Simulation summary

crystal, space group, theory, result
La2Rh3Zn, No. 166, r2SCAN, G 35.6 GPa; Young's modulus E 96.9 GPa; Poisson's ratio σ 0.36; density ρ 9.54 g/cm³; bulk modulus (K) 114 GPa; A^U 1.3
YSc2Ir3, P4/mmm, r2SCAN, G 63.3 GPa; Young's modulus E 168 GPa; Poisson's ratio σ 0.33; density ρ 11.8 g/cm³; bulk modulus (K) 163 GPa; A^U 0.49
Ga3Sc4Sn, No. 44, r2SCAN, G 49.6 GPa; Young's modulus E 124 GPa; Poisson's ratio σ 0.25; density ρ 5.04 g/cm³; bulk modulus (K) 81.0 GPa; A^U 0.57
RuS4Y6, No. 63, r2SCAN, G 45.5 GPa; Young's modulus E 116 GPa; Poisson's ratio σ 0.27; density ρ 5.07 g/cm³; bulk modulus (K) 84.3 GPa